Computed values

With DFT-PBE, we obtain for Ca5Sb3 [P63/mcm] a cell volume (Z = 2) of 498.1 Å³ and a volume per atom of 31.13 Å³.
With DFT-PBEsol, we obtain for rutile-type RuO2 a conventional cell volume of 61.76 Å³ and a number of atoms in the cell of 6.
With PBEsol+D3(BJ), we obtain for wurtzite CdTe [P63mc] a unit cell volume of 134.1 Å³, a number of atoms in the cell of 4 and a volume per atom of 33.51 Å³.
With PET-MAD-S 1.6 (machine-learned potential), we obtain for Nb2PtAl3 [P63/mmc] a cell volume V of 186.6 Å³ and a number of formula units Z of 2.
With PET-OMat-S+D3(BJ) (machine-learned potential), we obtain for Zn4Se3Te [P1] a volume of the conventional unit cell (8 atoms) of 192.4 Å³.
Calculations on ordered Hf0.5Ti0.5O2 [No. 14] with DFT-PBEsol yield a unit cell volume of 135.9 Å³ and a number of atoms in the cell of 12.
Calculations on SrPdCu4 [No. 216] with HISS+SOC yield a cell volume (Z = 4) of 384.3 Å³.
With PET-MAD-S 1.6+D3(BJ) (machine-learned potential), we obtain for C12H12N2Te2 [No. 2] a volume of the unit cell of 319.5 Å³, a number of atoms in the cell of 28 and a volume per atom of 11.41 Å³.
Calculations on BaCaMg4Au6 [No. 139] with DFT-HSE06 yield a unit cell volume of 504.6 Å³, a number of formula units Z of 2 and a volume per atom of 21.03 Å³.
With HSEsol, we obtain for Y7In8AlTe16 [No. 166] a unit cell volume (hexagonal axes, Z = 3) of 3081 Å³ and a volume per atom of 32.09 Å³.
Calculations on Mg2ZnAs2 [P3m1] with DFT-r2SCAN yield a cell volume of 100.1 Å³, a number of atoms in the cell of 5 and a volume per atom of 20.01 Å³.
Calculations on stannite Cu2CdSnSe4 with vdW-DF-cx yield a volume of the unit cell (16 atoms) of 389.8 Å³.
With AM05, we obtain for alpha-BiTaO4 a conventional cell volume (24 atoms) of 333.6 Å³.
With DFT-r2SCAN, we obtain for Na9Li16Lu6Ir5 [No. 99] a volume of the conventional unit cell of 1722 Å³ and a number of formula units Z of 2.
With MACE-MPA-0 (machine-learned potential), we obtain for BaYTi2O6 [No. 123] a cell volume V of 124.5 Å³, a number of formula units Z of 1 and a volume per atom of 12.45 Å³.
Calculations on Sc2AgZn [No. 63] with DFT-PBEsol yield a volume of the unit cell of 299.3 Å³ and a number of formula units Z of 4.